Simulation summary

## Ga4P2AsSb in I-4
PET-MAD-S 1.6+D3(BJ) (machine-learned potential) results
unit cell volume: 358.8 Å³
number of formula units Z: 2

## In4P3N in P-43m
GFN1-xTB (tight binding) results
unit cell volume (8 atoms): 193.9 Å³

## skutterudite cobalt triarsenide
DFT (LDA) results
unit cell volume (32 atoms): 529.3 Å³

## TiFeNiIr in Pmmm
DFT (r2SCAN) results
unit cell volume: 51.76 Å³
number of atoms in the cell: 4
volume per atom: 12.94 Å³

## NbPt3 in Fmmm
DFT-PBEsol results
unit cell volume (Z = 4): 246.1 Å³

## MgCuAs in F-43m
DFT (r2SCAN) results
unit cell volume: 202.2 Å³
number of formula units Z: 4

## Ga2AlBN4 in P-42m
PET-OMat-S+D3(BJ) (machine-learned potential) results
unit cell volume (Z = 1): 77.11 Å³
volume per atom: 9.638 Å³

## RbPb2Br5 in I4/mcm
r²SCAN+rVV10 results
unit cell volume (32 atoms): 1015 Å³
volume per atom: 31.73 Å³